DFT results

Crystal; Symmetry; Method; Total spin moment [μB/formula unit]
Cs4CaF6 (cesium calcium fluoride); R-3c, #167; r²SCAN; 0.00